| compound | symmetry | functional | isochoric heat capacity CV at T = 50 K [J/(mol K)] | isochoric heat capacity CV at T = 100 K [J/(mol K)] | isochoric heat capacity CV at T = 200 K [J/(mol K)] | isochoric heat capacity CV at T = 298 K [J/(mol K)] | isochoric heat capacity CV at T = 600 K [J/(mol K)] | isochoric heat capacity CV at T = 1000 K [J/(mol K)] |
|---|---|---|---|---|---|---|---|---|
| Mg2In | P-62m | r2SCAN | 25.8 | 51.3 | 67.5 | 71.4 | 73.8 | 74.4 |
| BBaBiO₄ | C2/m, #12 | r2SCAN | 39.2 | 74.2 | 109.2 | 128.1 | 155.4 | 166.6 |